First-principles data

monoclinic Sn4Te3Se (P2/c)
functional: r2SCAN+rVV10
unit cell volume: 486.9 Å³
number of formula units Z: 2